DFT results

formula & space group & case & lab value & theory & result \\
\hline
Bi2Cd2S3I4 & P-3m1, No. 164 & - & - & r2SCAN+D4 & theoretical density 5.96 g/cm^3; decomposition energy (negative if stable) 50 meV atom⁻¹ \\
ScInGa2O6 & P-3m1 & (10-10) surface, 11.5 Å film & - & DFT-PBEsol & specific surface energy 1.02 J m-2 \\
ThPd2Si2 & I4/mmm, No. 139 & - & - & DFT-r2SCAN & spectrally averaged (700–1350 nm) volume-normalised absorption of a small nanosphere in water 7.1 μm² per μm³; spectrally averaged (400–700 nm) volume-normalised absorption of a small nanosphere in water 19.7 μm² per μm³ \\
magnesium cobalt hydride & C2/m, No. 12 & - & Mg2CoH5 (P4/nmm): density 2.882 g/cm³ & DFT-r2SCAN & theoretical density 2.92 g/cm^3; cohesive energy Ec 2.77 eV/atom \\
K3Mn2F7 & I4/mmm, No. 139 & - & - & DFT-r2SCAN & computed Eg^dir 3.26 eV \\
CaSn2As2 & P-3m1, No. 164 & - & - & DFT-HSE06 & V/N 27.8 Å^3/atom \\
MgRhB4 & Cmmm, No. 65 & - & - & DFT-r2SCAN & E_f -0.25 eV/atom \\
K2TeSe2 & Immm, No. 71 & - & - & r2SCAN+rVV10 & theoretical density 3.97 g/cm^3; cohesive energy Ec 2.91 eV/atom \\